{"formula": "Ca2Sn", "sg": "P63/mmc", "xc": "r²SCAN", "E above hull [meV per atom]": 18, "cohesive energy [eV atom⁻¹]": 3.22, "DOS(EF) [per eV per atom]": 0.09, "Sommerfeld parameter γ from the bare DOS at EF [mJ/(mol K²)]": 0.63, "mass density [g cm⁻³]": 3.67, "ΔEf with SOC [eV atom⁻¹]": -0.749, "measured": "Ca2Sn (Pnma): density 3.47 g/cm³ (single crystal, 273 K)"}
{"formula": "Ti-Pd-Al compound TiPdAl2", "sg": "P4/mmm, no. 123", "xc": "r²SCAN", "E above hull [meV per atom]": 62, "cohesive energy [eV atom⁻¹]": 4.63, "DOS(EF) [per eV per atom]": 0.50, "Sommerfeld parameter γ from the bare DOS at EF [mJ/(mol K²)]": 4.72, "mass density [g cm⁻³]": 5.71}
{"formula": "V6Mo5As", "sg": "Immm", "xc": "r²SCAN", "E above hull [meV per atom]": 90, "cohesive energy [eV atom⁻¹]": 5.10, "DOS(EF) [per eV per atom]": 0.59, "Sommerfeld parameter γ from the bare DOS at EF [mJ/(mol K²)]": 16.8, "mass density [g cm⁻³]": 8.37}
{"formula": "Y-Pt-Sn compound Y2PtSn4", "sg": "Amm2, no. 38", "xc": "r²SCAN", "E above hull [meV per atom]": 101, "cohesive energy [eV atom⁻¹]": 4.53, "DOS(EF) [per eV per atom]": 0.29, "Sommerfeld parameter γ from the bare DOS at EF [mJ/(mol K²)]": 4.76, "mass density [g cm⁻³]": 8.02, "ΔEf with SOC [eV atom⁻¹]": -0.672}
{"formula": "Ba2N2Si", "sg": "Cmce, no. 64", "xc": "r²SCAN", "E above hull [meV per atom]": 201, "cohesive energy [eV atom⁻¹]": 4.56, "DOS(EF) [per eV per atom]": 0.09, "Sommerfeld parameter γ from the bare DOS at EF [mJ/(mol K²)]": 1.00, "mass density [g cm⁻³]": 5.05}
{"formula": "Fe-Co-Ni compound FeCoNi2", "sg": "P4/mmm, no. 123", "xc": "r²SCAN", "E above hull [meV per atom]": 23, "cohesive energy [eV atom⁻¹]": 4.78, "DOS(EF) [per eV per atom]": 0.59, "Sommerfeld parameter γ from the bare DOS at EF [mJ/(mol K²)]": 5.56, "mass density [g cm⁻³]": 8.87}
{"formula": "zirconium bismuth arsenide (Zr5BiAs2)", "sg": "I4/mcm, no. 140", "xc": "r²SCAN", "E above hull [meV per atom]": 0.0, "cohesive energy [eV atom⁻¹]": 5.50, "DOS(EF) [per eV per atom]": 0.49, "Sommerfeld parameter γ from the bare DOS at EF [mJ/(mol K²)]": 9.28, "mass density [g cm⁻³]": 8.12, "ΔEf with SOC [eV atom⁻¹]": -0.926}
{"formula": "La-In-Sn compound LaIn6Sn", "sg": "Cmmm, no. 65", "xc": "r²SCAN", "E above hull [meV per atom]": 76, "cohesive energy [eV atom⁻¹]": 2.93, "DOS(EF) [per eV per atom]": 0.51, "Sommerfeld parameter γ from the bare DOS at EF [mJ/(mol K²)]": 9.68, "mass density [g cm⁻³]": 7.27, "ΔEf with SOC [eV atom⁻¹]": -0.234}
{"formula": "Ca-Rh-Ga compound Ca4Rh9Ga5", "sg": "R-3m, no. 166", "xc": "r²SCAN", "E above hull [meV per atom]": 0.0, "cohesive energy [eV atom⁻¹]": 4.66, "DOS(EF) [per eV per atom]": 0.54, "Sommerfeld parameter γ from the bare DOS at EF [mJ/(mol K²)]": 22.9, "mass density [g cm⁻³]": 7.68}
{"formula": "Zr-Rh-Zn compound Zr2RhZn16", "sg": "R3m, no. 160", "xc": "r²SCAN", "E above hull [meV per atom]": 33, "cohesive energy [eV atom⁻¹]": 2.36, "DOS(EF) [per eV per atom]": 0.27, "Sommerfeld parameter γ from the bare DOS at EF [mJ/(mol K²)]": 12.0, "mass density [g cm⁻³]": 7.94}
{"formula": "Nb-Co compound NbCo", "sg": "Pnma, no. 62", "xc": "r²SCAN", "E above hull [meV per atom]": 70, "cohesive energy [eV atom⁻¹]": 5.64, "DOS(EF) [per eV per atom]": 0.44, "Sommerfeld parameter γ from the bare DOS at EF [mJ/(mol K²)]": 2.08, "mass density [g cm⁻³]": 8.79}
{"formula": "Ti-Ni-Cu-Ga compound TiNiCuGa", "sg": "F-43m, no. 216", "xc": "r²SCAN", "E above hull [meV per atom]": 6, "cohesive energy [eV atom⁻¹]": 4.45, "DOS(EF) [per eV per atom]": 0.41, "Sommerfeld parameter γ from the bare DOS at EF [mJ/(mol K²)]": 3.84, "mass density [g cm⁻³]": 7.79}